Task: estimate the PBEsol result for zircon-type scandium phosphate.
Answer: unit cell volume 250.9 Å³, number of atoms in the cell 24 and volume per atom 10.46 Å³

Task: estimate the r2SCAN result for Ca$_3$BaS$_4$ in P4/mmm, #123.
Answer: unit cell volume 208.7 Å³ and number of formula units Z 1

Q: What does r2SCAN+SOC give for Nb$_2$TaC$_2$ in P4/mbm, #127?
A: The unit cell volume (10 atoms) is 121.2 Å³.

Q: What does r2SCAN-L give for InZnPtZr in F-43m, #216?
A: The unit cell volume (Z = 4) is 290.4 Å³.

Task: estimate the MACE-MPA-0 (machine-learned potential) result for hcp gold.
Answer: unit cell volume 36.18 Å³, number of atoms in the cell 2 and volume per atom 18.09 Å³

Q: What does r2SCAN give for Y$_2$CsRbSe$_4$ in P-6m2, #187?
A: The unit cell volume is 252.8 Å³ and the number of atoms in the cell is 8.

Q: What does r2SCAN+rVV10 give for C$_{16}$H$_{20}$N$_2$OS in P-1, #2?
A: The unit cell volume is 734.4 Å³ and the number of atoms in the cell is 80.

Q: What does r2SCAN+rVV10 give for tetragonal CuScAs2 in P4/nmm, tetragonal?
A: The unit cell volume (8 atoms) is 133.5 Å³.

Q: What does r2SCANh give for Au$_3$KS$_2$ in P-3m1, #164?
A: The unit cell volume is 165.0 Å³ and the number of atoms in the cell is 6.

Task: estimate the r2SCAN result for Fe$_6$TaZr$_2$ in P-3m1, #164.
Answer: unit cell volume (Z = 2) 259.0 Å³

Q: What does r2SCAN give for BePtLu in P6$_3$/mmc, #194?
A: The unit cell volume (6 atoms) is 102.4 Å³.

Q: What does PET-OMat-S (machine-learned potential) give for Co$_2$Mn in P-3m1, #164?
A: The unit cell volume (3 atoms) is 30.68 Å³.

Q: What does PBEsol give for Ga$_4$In$_2$As$_5$Sb in P3m1, #156?
A: The unit cell volume (12 atoms) is 307.4 Å³.

Q: What does PBE give for LiHfPtAl in F-43m?
A: The unit cell volume (16 atoms) is 253.3 Å³.

Q: What does r2SCAN+rVV10 give for BNTe$_3$ in P321, #150?
A: The unit cell volume is 371.2 Å³, the number of formula units Z is 3 and the volume per atom is 24.75 Å³.

Task: estimate the SevenNet-0 (machine-learned potential) result for Cu$_2$Sc$_2$Ba$_3$O$_5$Te$_2$ in I4/mmm, #139.
Answer: unit cell volume 541.1 Å³ and number of atoms in the cell 28